compound	space group	functional	result
MoSi2-type PdZr₂	-	r²SCAN	principal EFG component V_zz at the Zr site 3.58 ×10²¹ V/m²; EFG asymmetry (Zr) 0.00; Zr NQCC (absolute value) 15.2 MHz; highest Zr NQR frequency 4.56 MHz
B₄Co₄Gd	No. 137	r²SCAN	principal EFG component V_zz at the Gd site -5.97 ×10²¹ V/m²; EFG asymmetry (Gd) 0.00; Gd NQCC (absolute value) 183 MHz; highest Gd NQR frequency 91.6 MHz; principal EFG component V_zz at the Co site -2.40 ×10²¹ V/m²; EFG asymmetry (Co) 0.22
Sr2CaRh4Sb3	P-4m2	r²SCAN	principal EFG component V_zz at the Sr site 2.57 ×10²¹ V/m²; EFG asymmetry (Sr) 0.73; Sr NQCC (absolute value) 19.0 MHz; highest Sr NQR frequency 3.02 MHz; principal EFG component V_zz at the Ca site 3.07 ×10²¹ V/m²; EFG asymmetry (Ca) 0.00
Ho2Zn(SO4)2(TeO3)2	P-1	r²SCAN	principal EFG component V_zz at the Zn site -4.91 ×10²¹ V/m²; EFG asymmetry (Zn) 0.68; Zn NQCC (absolute value) 14.5 MHz; highest Zn NQR frequency 4.04 MHz; principal EFG component V_zz at the Te site -49.4 ×10²¹ V/m²; EFG asymmetry (Te) 0.14
Al₂C₃V₅	No. 166	r²SCAN	principal EFG component V_zz at the Al site -3.44 ×10²¹ V/m²; EFG asymmetry (Al) 0.00; Al NQCC (absolute value) 12.2 MHz; highest Al NQR frequency 3.66 MHz
AlMn₈Ta₃	No. 156	r²SCAN	principal EFG component V_zz at the Al site -0.78 ×10²¹ V/m²; EFG asymmetry (Al) 0.96; Al NQCC (absolute value) 2.76 MHz; highest Al NQR frequency 0.735 MHz
Y2Fe2B2CN	P4mm	r²SCAN	principal EFG component V_zz at the Fe site 0.43 ×10²¹ V/m²; EFG asymmetry (Fe) 0.95; principal EFG component V_zz at the C site -2.38 ×10²¹ V/m²; EFG asymmetry (C) 0.00; principal EFG component V_zz at the N site -1.46 ×10²¹ V/m²; EFG asymmetry (N) 0.00
C₂H₈Cl₃MnN	No. 14	r2SCAN+rVV10	principal EFG component V_zz at the N site 1.51 ×10²¹ V/m²; EFG asymmetry (N) 0.94; N NQCC (absolute value) 0.744 MHz; highest N NQR frequency 0.734 MHz; principal EFG component V_zz at the Mn site 1.60 ×10²¹ V/m²; EFG asymmetry (Mn) 0.89
Mg₃Sb	No. 139	r²SCAN	principal EFG component V_zz at the Sb site 2.93 ×10²¹ V/m²; EFG asymmetry (Sb) 0.00; Sb NQCC (absolute value) 38.4 MHz; highest Sb NQR frequency 11.5 MHz
AsGe₃Te₄Y₈	No. 166	r2SCAN+rVV10	principal EFG component V_zz at the Ge site 0.98 ×10²¹ V/m²; EFG asymmetry (Ge) 0.34; Ge NQCC (absolute value) 4.64 MHz; highest Ge NQR frequency 0.766 MHz; principal EFG component V_zz at the As site 1.13 ×10²¹ V/m²; EFG asymmetry (As) 0.00
CsMgI₃ (cesium magnesium iodide)	No. 194	r2SCAN+rVV10	principal EFG component V_zz at the Cs site 2.58 ×10²¹ V/m²; EFG asymmetry (Cs) 0.00; Cs NQCC (absolute value) 0.214 MHz; highest Cs NQR frequency 0.046 MHz; principal EFG component V_zz at the Mg site -0.083 ×10²¹ V/m²; EFG asymmetry (Mg) 0.03
CuHfSeTe₂Tl	No. 63	r2SCAN+rVV10	principal EFG component V_zz at the Tl site -6.09 ×10²¹ V/m²; EFG asymmetry (Tl) 0.33; principal EFG component V_zz at the Cu site 1.93 ×10²¹ V/m²; EFG asymmetry (Cu) 0.47; Cu NQCC (absolute value) 10.3 MHz; highest Cu NQR frequency 5.33 MHz
Al₄CaNi₂Y	No. 38	r²SCAN	principal EFG component V_zz at the Ca site -2.83 ×10²¹ V/m²; EFG asymmetry (Ca) 0.62; Ca NQCC (absolute value) 2.79 MHz; highest Ca NQR frequency 0.573 MHz; principal EFG component V_zz at the Y site -8.49 ×10²¹ V/m²; EFG asymmetry (Y) 0.93
RbAc5Te8	I-4	r2SCAN+rVV10	principal EFG component V_zz at the Rb site 1.44 ×10²¹ V/m²; EFG asymmetry (Rb) 0.00; Rb NQCC (absolute value) 4.66 MHz; highest Rb NQR frequency 2.33 MHz
α-europium(II) metaborate	-	r²SCAN	principal EFG component V_zz at the Eu site 3.25 ×10²¹ V/m²; EFG asymmetry (Eu) 0.56; Eu NQCC (absolute value) 70.9 MHz; highest Eu NQR frequency 20.2 MHz; principal EFG component V_zz at the B site 2.51 ×10²¹ V/m²; EFG asymmetry (B) 0.53
O₅VY₂	No. 15	r2SCAN+U	principal EFG component V_zz at the V site 5.15 ×10²¹ V/m²; EFG asymmetry (V) 0.93; V NQCC (absolute value) 6.47 MHz; highest V NQR frequency 1.26 MHz
CRh₃Tm	No. 221	r²SCAN	principal EFG component V_zz at the Tm site 0.00 ×10²¹ V/m²; principal EFG component V_zz at the Rh site 0.69 ×10²¹ V/m²; EFG asymmetry (Rh) 0.00; principal EFG component V_zz at the C site 0.00 ×10²¹ V/m²
C₂Hf₆N₃	No. 162	r²SCAN	principal EFG component V_zz at the Hf site -8.93 ×10²¹ V/m²; EFG asymmetry (Hf) 0.92; Hf NQCC (absolute value) 727 MHz; highest Hf NQR frequency 142 MHz; principal EFG component V_zz at the C site -0.68 ×10²¹ V/m²; EFG asymmetry (C) 0.00
AgP₃Se₆	No. 5	r2SCAN+rVV10	principal EFG component V_zz at the Ag site 3.78 ×10²¹ V/m²; EFG asymmetry (Ag) 0.38
Ag₂Mg₂Zn₁₅	No. 166	r²SCAN	principal EFG component V_zz at the Mg site 0.00 ×10²¹ V/m²; principal EFG component V_zz at the Ag site 5.01 ×10²¹ V/m²; EFG asymmetry (Ag) 0.00
Ba3Zn2Bi2Sb2	C2/m	r2SCAN+rVV10	principal EFG component V_zz at the Zn site -0.89 ×10²¹ V/m²; EFG asymmetry (Zn) 0.85; Zn NQCC (absolute value) 2.61 MHz; highest Zn NQR frequency 0.708 MHz; principal EFG component V_zz at the Bi site 18.2 ×10²¹ V/m²; EFG asymmetry (Bi) 0.80
AuGa₂Nb	No. 123	r²SCAN	principal EFG component V_zz at the Nb site -0.64 ×10²¹ V/m²; EFG asymmetry (Nb) 0.00; Nb NQCC (absolute value) 4.98 MHz; highest Nb NQR frequency 0.830 MHz; principal EFG component V_zz at the Ga site 9.24 ×10²¹ V/m²; EFG asymmetry (Ga) 0.17
O₃S₄Sr₃V₂	No. 173	r²SCAN	principal EFG component V_zz at the Sr site 5.73 ×10²¹ V/m²; EFG asymmetry (Sr) 0.44; Sr NQCC (absolute value) 42.2 MHz; highest Sr NQR frequency 6.93 MHz; principal EFG component V_zz at the O site -1.97 ×10²¹ V/m²; EFG asymmetry (O) 0.67
K3Mg2Cl6F	I4/mmm	r2SCAN+rVV10	principal EFG component V_zz at the Mg site -1.82 ×10²¹ V/m²; EFG asymmetry (Mg) 0.00; Mg NQCC (absolute value) 8.78 MHz; highest Mg NQR frequency 2.63 MHz; principal EFG component V_zz at the F site 6.21 ×10²¹ V/m²; EFG asymmetry (F) 0.00